Calculated properties

Q: What does DFT-r2SCAN give for the (10-10) surface plane of MgZn2-type SmRu2 (Sm2Ru termination above 2 Ru)?
A: The tensile surface stress averaged over directions is 4.0 N/m.